* Mn3Sn (P63/mmc, hexagonal): DFT (PBE) cell volume V (8 atoms) 110.9 Å³